rubidium dysprosium sulfate (RbDy(SO4)2) (space group Pnna, #52), T = 600 K | r2SCAN | frequency below which heat is carried in 100 nm grains (50%) 49 cm-1 | frequency below which heat is carried in 100 nm grains (90%) 165 cm-1